Computed values

Within r2SCAN+rVV10, HI3KRb (Cmcm) is found to have a zz component of the Rb electric-field-gradient tensor in its principal axis system of 2.80 ×10²¹ V/m², a Rb quadrupolar asymmetry parameter η_Q of 0.53, a Rb quadrupolar coupling constant C_Q (absolute value) of 9.04 MHz, a highest NQR transition frequency for Rb of 4.73 MHz, a zz component of the K electric-field-gradient tensor in its principal axis system of -2.26 ×10²¹ V/m² and a K quadrupolar asymmetry parameter η_Q of 0.06.